DFT results

monoclinic La3Y2Si2O12 (C2/m)
functional: PBEsol
unit-cell volume (38 atoms): 502.7 Å³

trigonal KGaSbH (P3m1)
functional: HSE06
unit-cell volume (4 atoms): 100.0 Å³
volume per atom: 25.01 Å³

alpha-aluminum hydride
functional: LDA
unit cell volume (hexagonal axes): 186.7 Å³
number of atoms in the cell: 24

hexagonal Ce3TaO6Cl3 (P6_3/m)
functional: PET-OMat-S (machine-learned potential)
volume of the conventional unit cell: 411.2 Å³
number of atoms in the cell: 26

rhombohedral Y4SbTe3 (R-3m)
functional: r²SCAN
conventional cell volume (hexagonal axes): 708.5 Å³
number of atoms in the cell: 24
volume per atom: 29.52 Å³

YCuOTe (P3m1)
functional: MACE-MPA-0 (machine-learned potential)
volume of the unit cell: 85.73 Å³
number of formula units Z: 1

chalcopyrite cadmium silicon arsenide
functional: SevenNet-l3i5 (machine-learned potential)
volume of the conventional unit cell (Z = 4): 397.6 Å³

AuCd-type NbPt
functional: r²SCAN
volume of the conventional unit cell (Z = 2): 64.90 Å³